Compound	Space group	Case	Theory	Remark	Result
Sc6GeC2S3	C2/m, #12	-	r2SCAN meta-GGA	-	450 nm reflectance 36 %; 550 nm reflectance 37 %; 633 nm reflectance 37 %; 650 nm reflectance 37 %
V11Mo	Immm, #71	-	r2SCAN meta-GGA	-	theoretical density 6.70 g/cc
Ba3(AsO4)2	R-3m, #166	holes	r2SCAN+SOC	-	thermopower at 600 K for a doping level of 1e+18 cm⁻³ 801 μV K⁻¹; thermopower at 600 K for a doping level of 1e+19 cm⁻³ 603 μV K⁻¹; thermopower at 600 K for a doping level of 1e+20 cm⁻³ 405 μV K⁻¹; thermopower at 600 K for a doping level of 1e+21 cm⁻³ 212 μV K⁻¹
SnGeBi2Te5	R3m, #160	uniaxially strained by +2.4% along [1-100], zero transverse strain	r2SCAN+rVV10	-	lowest optical phonon frequency at Γ (imaginary shown as negative) 22.41 1/cm
Hf2Pt2Se7Te	P3m1	-	rVV10	-	lowest optical phonon frequency at Γ (imaginary shown as negative) 17.10 1/cm
CuAlS2	R3m, #160	-	vdW-DF-C09	doubtful: it includes the strain energy of another functional's geometry	formation energy -0.85 eV atom⁻¹
ordered W0.5Mo0.5S2	Cmm2, #35	sulfur-site vacancy (VS), Wyckoff 4e, fractional coordinates (0, 0.12, 0.33), defect formation energy minimized over allowed chemical potentials	r2SCAN+rVV10 with HSE06 band edges	-	formation energy with the Fermi level at midgap 1.64 eV
BaSi7P10	P1	-	r2SCAN with HSE06 band edges	-	p-type pinning energy E_pin(p) − E_VBM 0.08 eV; n-type doping limit (E_CBM − EF) -0.66 eV